Computed values

CdInSbTe (space group R3m) by r²SCAN+rVV10 → lowest hole effective mass in any crystal direction 0.28 m_e, effective hole mass mh* along the direction of largest mass 1.16 m_e, valence-band DOS effective mass 0.87 m_e, separation ΔE between the top valence band and the next lower band at the hole band edge 0.00 eV, minimum VB1–VB2 splitting over states near the VBM 0.00 eV, splitting between the spin-up and spin-down valence band maxima 0.00 eV